Q: What does PET-MAD-S 1.6 (machine-learned potential) give for a neutral W-on-Ru antisite (WRu) (site 1 of 4) in Ru9WTa2 (P4/mmm, no. 123) (48-atom supercell, referenced to the pure elements)?
A: The formation energy is 0.41 eV.

Task: estimate the DD-RSH-CAM result for Se substituting for P (SeP) in Cd2GeP4 (Pnma, no. 62) (Wyckoff site 4c, atomic coordinates 0.1, 0.25, 0.96).
Answer: transition level above valence band (+1/0) 1.24 eV and transition level below conduction band (+1/0) 0.02 eV

In the lab, Sn4Au (η, PtSn4 type, Aea2) shows a formation enthalpy of -39.5 kJ/mol.
Task: estimate the LAK result for eta-Sn4Au (Ccce, no. 68) (initial space group Aea2) (remark: doubtful: it includes the strain energy of another functional's geometry).
Answer: formation energy 0.22 eV/atom

Task: estimate the DFT-HSE06 result for L21 TiFe2Ge.
Answer: volume 11.7 Å³/atom

Q: What does DFT-PBEsol give for BaGeO3 (R-3) (-0.5% biaxial strain in the (11-20) plane)?
A: The static dielectric constant is 15.0.

Q: What does DFT-r2SCAN give for V2GdK2RbO8 (P-3m1, no. 164) (remark: has imaginary modes)?
A: The most imaginary phonon frequency is -36 cm-1, the highest phonon frequency is 996 cm-1 and the highest longitudinal phonon frequency at gamma is 992 cm-1.

Q: What does DFT-r2SCAN give for BiSbO4 (I4_1/amd, no. 141) (in the BiVO4 lattice)?
A: The elastic constant C13 is 144.2 GPa, the elastic constant C33 is 346.7 GPa, the elastic constant C44 is 27.25 GPa, the Poisson's ratio (Hill average) is 0.427, the longitudinal speed of sound in a polycrystal is 5.482 km/s and the transverse speed of sound in a polycrystal is 1.958 km/s.

Task: estimate the r²SCAN+rVV10 result for TcPbLi2Cl8 (P-1, no. 2).
Answer: electron density of states mass 18 m_e, effective density of conduction states at 300 K 2e+21 per cm³, distance to the next conduction band of its spin 0.08 eV, hole mass 2.4 m_e, hole density of states mass 4.3 m_e and effective density of valence states at 300 K 2.2e+20 per cm³